Simulation summary

hexagonal BaInSn (space group P-6m2) was studied in r2SCAN, where its dip position in the reflection spectrum equals 480 nm and its reflectivity at the dip wavelength equals 36 %.

tetragonal YRe4Si2 (space group P42/mnm) was studied in r2SCAN, where its dip position in the reflection spectrum equals 580 nm and its reflectivity at the dip wavelength equals 46 %.

orthorhombic LaY4Bi5 (space group Immm) was studied in r2SCAN+rVV10, where its dip position in the reflection spectrum equals 650 nm and its reflectivity at the dip wavelength equals 41 %.

cubic ScAuZn2 (space group F-43m) was studied in r2SCAN, where its dip position in the reflection spectrum equals 500 nm and its reflectivity at the dip wavelength equals 41 %.

Within r2SCAN, hexagonal NbCoAl (space group P-62m) is found to have a dip position in the reflection spectrum of 610 nm and a reflectivity at the dip wavelength of 57 %.

tetragonal Sr2Ga7Si (space group P-4m2) was studied in r2SCAN, where its dip position in the reflection spectrum equals 540 nm and its reflectivity at the dip wavelength equals 58 %.

Within r2SCAN, hexagonal Mg3RuRh2Sn3 (space group P-62m) is found to have a dip position in the reflection spectrum of 440 nm and a reflectivity at the dip wavelength of 35 %.

tetragonal Cu8SnS8 (space group P-4m2) was studied in r2SCAN, where its dip position in the reflection spectrum equals 620 nm and its reflectivity at the dip wavelength equals 11 %.